Calculated properties

Formula	Space group	Theory	Result
WGe2	#139	DFT (r2SCAN)	volume of the unit cell 90.36 Å³; number of formula units Z 2
MoB	#187	DFT (r2SCAN)	unit cell volume 22.72 Å³; number of formula units Z 1
NaI3Br3	#2	r2SCAN+rVV10	unit cell volume (28 atoms) 979.4 Å³
Bi2Ge2Sb2Te5	#166	DFT (PBE)	unit cell volume (hexagonal axes, 33 atoms) 1054 Å³
LuYTe3	#160	HSE06+D3	volume of the unit cell (hexagonal axes) 473.9 Å³; number of atoms in the cell 15
MnCoNi10	#12	DFT (PBEsol)	unit cell volume 252.7 Å³; number of formula units Z 2
Cs2KRbO4Cl2	#8	hybrid DFT (HSE06)	volume of the conventional unit cell 572.4 Å³; number of atoms in the cell 20
LaCu2InO4	#164	r2SCAN+rVV10	unit cell volume (8 atoms) 126.9 Å³